Q: What does r2SCAN meta-GGA give for Ga₅AlN₆ (gallium aluminum nitride) in Cmmm?
A: The longest distance from Al to its first shell of neighbours is 2.095 Å.

Task: estimate the GGA-PBEsol result for Ta2Mn3Al in Cmmm (-1.2% biaxial strain in the (001) plane).
Answer: longest distance from Al to its first shell of neighbours 3.061 Å and strain normal to the (001) plane 0.970 %

Q: What does r2SCAN meta-GGA give for Ag₃Rh₃Ir₆Al₄ intermetallic in Cm (P = 2 GPa)?
A: The longest distance from Al to its first shell of neighbours is 3.141 Å and the change in volume is -0.912 %.

Task: estimate the r2SCAN meta-GGA result for MoNiAg₂Al₆ intermetallic in Amm2 (-2% strain applied along the [100] axis).
Answer: longest distance from Al to its first shell of neighbours 3.233 Å and mean transverse strain 0.648 %